Computed values

| compound | symmetry | system | theory | remark | result |
|---|---|---|---|---|---|
| calcium magnesium cadmium selenide CaMg2CdSe4 | I4/mmm | - | PBEsol | - | elastic constant C44 32.33 GPa; Poisson's ratio (Voigt–Reuss–Hill average) 0.260; longitudinal sound velocity v_l (polycrystalline) 4.781 km/s; transverse elastic wave velocity in the polycrystal 2.722 km/s; Debye temperature from elastic constants 320.1 K |
| Si2Al | P4/mmm | lattice fixed to that of Ga2Al | SCAN | doubtful | mean magnitude of the group velocity on the Fermi surface 11.21 10⁵ m/s |
| Gd3UO4Cl4 | Pmm2 | 155Gd Mössbauer spectroscopy | r²SCAN | - | site-averaged isomer shift δ_IS (rel. to SmPd3 source) 0.57 mm/s |
| ordered CdS0.2Se0.6Te0.2 | R3m | +1.2% uniaxial strain parallel to [11-20] | PET-MAD-S 1.6 (machine-learned potential) | - | lowest optical phonon frequency at Γ (imaginary shown as negative) 23.54 cm-1 |
| ZnThN2 | Cm | - | HSE06 | - | net magnetic moment μ 0.00 μB/atom |
| Ru(10-10) on a TlInSe2(110) substrate | - | - | r²SCAN+rVV10 | - | shortest interfacial contact distance 2.41 Å |
| mercury hafnium chloride Hg2HfCl5 | P-1 | - | r²SCAN+rVV10 | - | daylight transmission at 10 nm thickness 90 %; energy width ΔE of the hyperbolic window 1.50 eV; mean ε2 over 800–2500 nm (interband only, no Drude term) 0.00 |
| barium calcium nitride BaCaN | R3m | - | r²SCAN+rVV10 | - | volume-normalised absorption cross-section of a small spherical particle in water over 400–700 nm 9.4 μm²/μm³; volume-normalised absorption cross-section of a small spherical particle in water over 700–1350 nm 10 μm²/μm³ |
| ScMoO4F | C2/m | (110) surface, 10.5 Å film | PBEsol | - | conduction band minimum below the vacuum level 5.00 eV |
| yttrium rhodium carbide YRh3C | Pm-3m | electron carriers | r²SCAN + spin-orbit coupling | The undoped crystal's own electrons and holes change the coefficient by 10 μV/K or more up to 10²¹ per cm³ at 300 K, up to 10²¹ at 600 K and up to 10²¹ at 900 K, and the second set's often at heavier doping and lower temperature too. Those values hang on the overlap, and on giving electrons and holes the same relaxation time. r2SCAN can close a real gap. HSE06 gives these bands no gap | Seebeck coefficient α for a doping density of 1e+18/cm³ at 300 K -10 uV/K; Seebeck coefficient α for a doping density of 1e+19/cm³ at 300 K -10 uV/K; Seebeck coefficient α for a doping density of 1e+20/cm³ at 300 K -11 uV/K; Seebeck coefficient α for a doping density of 1e+21/cm³ at 300 K -12 uV/K |
| TbHg3 intermetallic | P63/mmc | - | r²SCAN | - | mean Bader charge on terbium atoms 1.63 e; mean Bader charge on mercury atoms -0.54 e |
| Ba2SeO5 | I4mm | - | r²SCAN | - | ε_s 10.4 |
| MoSi2N4 on Mo0.5W0.5Se2 | - | - | r²SCAN+rVV10 with HSE06 band edges | this method failed a lab check: barrier for holes | valence-band offset (Mo0.5W0.5Se2 minus MoSi2N4) 0.572 eV |
| NaTlO2 | R-3m | - | r²SCAN | - | Tl–O nearest-neighbor distance 2.30 Å; Na–O nearest-neighbor distance 2.45 Å |
| beta-Si3N4 | P63/m | p-type transport | HSE06 + spin-orbit coupling | - | Seebeck coefficient α for a doping density of 1e+18/cm³ at 600 K 653 uV/K; Seebeck coefficient α for a doping density of 1e+19/cm³ at 600 K 455 uV/K; Seebeck coefficient α for a doping density of 1e+20/cm³ at 600 K 262 uV/K; Seebeck coefficient α for a doping density of 1e+21/cm³ at 600 K 107 uV/K |
| BeIrSbS2 | Pca21 | - | r²SCAN+rVV10 | - | density 7.56 g/cm3; energy relative to competing phases 83 meV per atom; E_coh 4.86 eV per atom |